{"compound": "Ho4CoCd", "space_group": "F-43m", "method": "r2SCAN meta-GGA", "absorptive part of the interband relative permittivity at 3 eV": 13, "absorptive part of the interband relative permittivity at 5 eV": 4.8}
{"compound": "HfSn4Se9Te", "space_group": "P3m1", "system": "on the lattice of HfPt4Se9Te", "method": "r2SCAN meta-GGA", "mean density of states in a window of roughly ±0.4 eV centred on E_F [states/eV per atom]": 0.102}
{"compound": "CuIn2", "space_group": "Fm-3m", "method": "r2SCAN meta-GGA", "bare conduction-electron plasma energy E_p [eV]": 8.51, "lowest plasmon frequency [eV]": 11.99, "LSPR quality factor −ε′/ε″ (λ = 633 nm)": 0.25, "solar-weighted absorptance of an optically thick sample [%]": 21, "VLT (10 nm film) [%]": 10, "average imaginary part of the interband relative permittivity (800–2500 nm)": 22}
{"compound": "hexagonal YCuO2(10-10) with a hexagonal Cd(10-10) overlayer, fit 2", "method": "r2SCAN+rVV10", "remark": "this method failed a lab check: work of separation", "ideal work of separation [J m⁻²]": 0.688}
{"compound": "La2PdCuO6", "space_group": "R-3", "method": "MACE-MPA-0 (machine-learned potential)", "K_0 [GPa]": 151}
{"compound": "PtAlGe", "space_group": "F-43m", "method": "r2SCAN meta-GGA", "electronic density of states at the Fermi level N(E_F) [per eV per atom]": 0.34}
{"compound": "monoclinic AlGa3N4(010) [wurtzite (11-20)] with a cubic ZnAl2O4(111) overlayer", "method": "r2SCAN+rVV10", "shortest film–substrate distance [Å]": 1.78}
{"compound": "BiOI/MoSi2N4 vdW heterojunction", "method": "r2SCAN+rVV10 with HSE06 band edges", "remark": "this method failed a lab check: barrier for holes", "valence band offset E_v(bottom layer) − E_v(top layer) [eV]": 0.823}
{"compound": "La3Ag4Si2", "space_group": "C2/m", "system": "(31-3) facet, terminated by La3Ag4Si2 over La3Ag4Si2", "method": "r2SCAN meta-GGA", "mean tensile surface stress (τ_11 + τ_22)/2 [N/m]": 0.6}
{"compound": "Cs2LiTlCl6", "space_group": "Fm-3m", "method": "HSE06 hybrid DFT", "calculated direct gap E_g,dir [eV]": 2.968}
{"compound": "μ-Nb7Co6", "system": "+1.5% uniaxial strain along [11-20], other dimensions held", "method": "PET-OMat-S (machine-learned potential)", "elastic strain energy [meV/atom]": 2.951, "uniaxial stress (tension positive) [GPa]": 4.298}
{"compound": "CrIr2Zn2", "space_group": "I4/mmm", "method": "r2SCAN meta-GGA", "absorptive part of the interband relative permittivity at 0.5 eV": 26, "absorptive part of the interband relative permittivity at 0.75 eV": 16, "absorptive part of the interband relative permittivity at 1 eV": 21, "absorptive part of the interband relative permittivity at 1.25 eV": 27, "absorptive part of the interband relative permittivity at 1.5 eV": 27, "absorptive part of the interband relative permittivity at 2 eV": 40}
{"compound": "ZnAlAsS", "space_group": "R3m", "system": "Zn vacancy, in the growth that favours it most", "method": "r2SCAN with HSE06 band edges", "remark": "further charges may be stable", "E_form (E_F at midgap) [eV]": 1.36}
{"compound": "non-crystalline Se67As18Ge15", "method": "r2SCAN+rVV10", "remark": "a learned potential made the glass", "high-frequency relative permittivity (ε_∞)": 6.91, "static dielectric constant κ": 9.15}
{"compound": "trigonal Ge2Sb2Te5(0001) with a tetragonal SrO2(001) overlayer", "method": "r2SCAN+rVV10", "ideal work of separation [J m⁻²]": 0.352, "shortest film–substrate distance [Å]": 3.29, "potential step due to the interface dipole [eV]": -0.142}
{"compound": "LiScS2", "space_group": "R-3m", "method": "the study of doping limits (r2SCAN, against HSE06's band edges)", "depth of the n-type pinning level below the bottom of the conduction band [eV]": -0.39, "p-type pinning energy relative to the VBM [eV]": 0.60, "min(n-type doping limit below CBM, p-type doping limit above VBM) [eV]": -0.39}
{"compound": "NdNiP", "space_group": "P6_3/mmc", "method": "r2SCAN meta-GGA", "average volume per atom [Å^3/atom]": 18.3}
{"compound": "CrNb9O7", "space_group": "P4/mmm", "method": "r2SCAN meta-GGA", "average volume per atom [Å^3/atom]": 13.1}
{"compound": "orthorhombic AlGaN2(010) [wurtzite (10-10)] with a trigonal Ti2O(01-11) overlayer", "method": "r2SCAN+rVV10", "shortest film–substrate distance [Å]": 1.99, "potential step due to the interface dipole [eV]": -0.494}
{"compound": "ZrH2S", "space_group": "R3m", "method": "r2SCAN meta-GGA", "energy above the ground-state hull [meV/atom]": 0.0, "cohesion energy [eV per atom]": 4.36, "volumetric mass density [g/cm³]": 4.59}
{"compound": "CaHf4S8", "space_group": "R-3m", "method": "HSE06 hybrid DFT", "calculated bandgap [eV]": 0.00}
{"compound": "MgCdTe2", "space_group": "R3m", "system": "(01-18) facet, terminated by MgCdTe2 over MgCdTe2, from the bulk band edges", "method": "r2SCAN+rVV10", "surface ionisation energy [eV]": 5.77}
{"compound": "AuRhSe2", "space_group": "R-3m", "method": "r2SCAN shifted to the HSE06 gap", "calculated E_onset − E_g [eV]": 1.14, "energy at which direct absorption first reaches 10 per micrometre [eV]": 2.06, "α_dir(589 nm) [per μm]": 12, "photovoltaic efficiency limit of a 0.5 μm film from direct optical transitions [%]": 7.2}
{"compound": "TiNi2Zn", "space_group": "Fm-3m", "method": "r2SCAN meta-GGA", "bare conduction-electron plasma energy E_p [eV]": 4.62, "lowest plasmon frequency [eV]": 6.41, "solar-weighted absorptance of an optically thick sample [%]": 43, "VLT (10 nm film) [%]": 17, "average imaginary part of the interband relative permittivity (800–2500 nm)": 30}